Simulation summary

| formula | space group | functional | refractive index at 589 nm (at 22° from a) | refractive index at 589 nm (at 19° from c) | refractive index at 589 nm (at 42° from b) |
|---|---|---|---|---|---|
| SrC4O4·3H2O | P-1 | r²SCAN+rVV10 shifted to the HSE06 gap | 1.52 | 1.91 | 1.92 |